Formula, Space group, Theory, Cell volume [Å³], Number of atoms in the cell
Fe₂InSi, P4/mmm, MACE-MPA-0 (machine-learned potential), 54.26, 4